{"compound": "V2ON", "space_group": "R-3m", "method": "GGA-PBE", "crystal density [g/cc]": 5.89, "ΔE vs. competing phases [meV/atom]": 209, "atomization energy per atom [eV/atom]": 6.16, "density of states at the Fermi level [per eV per atom]": 0.83}
{"compound": "B2BeO7Sm2", "space_group": "P212121, orthorhombic", "method": "HSE06 hybrid DFT", "crystal density [g/cc]": 6.16, "ΔE vs. competing phases [meV/atom]": 70}
{"compound": "Sc2CBr2", "space_group": "P-3m1", "method": "r2SCAN+D4", "crystal density [g/cc]": 4.33}
{"compound": "cubic Laves phase GdPt2", "method": "r2SCAN meta-GGA", "crystal density [g/cc]": 16.08, "atomization energy per atom [eV/atom]": 6.27, "density of states at the Fermi level [per eV per atom]": 0.48}